SrZrO3 (Pnma), Zr 3d5/2 core level
functional: DFT-HSE06
binding energy relative to the valence band maximum: 177.42 eV

tetragonal Hf2Pd2AlSb (I-42d), Al 2p core-level photoemission, reference: aluminium, in space group 225
functional: DFT-r2SCAN
binding energy relative to the valence band maximum: 71.71 eV
chemical shift of the core level: -0.99 eV
initial-state CLS: -1.37 eV
final-state contribution to the core-level shift: 0.38 eV